- NaGe2Br5 (space group C2): r2SCAN meta-GGA optical dielectric constant calculated with r2SCAN 5.00
- MgSi(BO3)2 (space group R-3): r2SCAN meta-GGA optical dielectric constant calculated with r2SCAN 2.98
- AgCuZnSiTe4 (space group I-4): r2SCAN meta-GGA optical dielectric constant calculated with r2SCAN 10.72
- Cu2InAlSe4 (space group I-4): r2SCAN meta-GGA optical dielectric constant calculated with r2SCAN 8.54
- Cs2S5 (space group P212121): r2SCAN meta-GGA optical dielectric constant calculated with r2SCAN 3.79
- MgHgZn2Se4 (space group I-42m): r2SCAN meta-GGA optical dielectric constant calculated with r2SCAN 6.50
- NaGe2N3 (space group Cmc2_1): r2SCAN meta-GGA optical dielectric constant calculated with r2SCAN 4.70
- KAuS (space group Cmcm): r2SCAN meta-GGA optical dielectric constant calculated with r2SCAN 4.34
- Cs2BaPbCl6 (space group P2_1/c): r2SCAN meta-GGA optical dielectric constant calculated with r2SCAN 2.83
- Ba3Si2As4 (space group C2/c): r2SCAN meta-GGA optical dielectric constant calculated with r2SCAN 8.65
- BaSrMgWO6 (space group P4/nmm): r2SCAN meta-GGA optical dielectric constant calculated with r2SCAN 4.15
- NaTl2Ba(BO3)3 (space group R3): r2SCAN meta-GGA optical dielectric constant calculated with r2SCAN 3.91
- BeP2N4 (space group Fd-3m): r2SCAN meta-GGA optical dielectric constant calculated with r2SCAN 4.98
- InPaO4 (space group C2/c): r2SCAN meta-GGA optical dielectric constant calculated with r2SCAN 5.19
- chalcopyrite Ga0.5Al0.5As (space group I-42d): r2SCAN meta-GGA optical dielectric constant calculated with r2SCAN 9.64
- MgCd2ZnTe4 (space group I-4): r2SCAN meta-GGA optical dielectric constant calculated with r2SCAN 6.82
- SrTe3O8 (space group P4_2/m): r2SCAN meta-GGA optical dielectric constant calculated with r2SCAN 4.69
- Ag2In4Se7 (space group C2): r2SCAN meta-GGA optical dielectric constant calculated with r2SCAN 7.60
- YBeSiBO6 (space group P-1): r2SCAN meta-GGA optical dielectric constant calculated with r2SCAN 3.34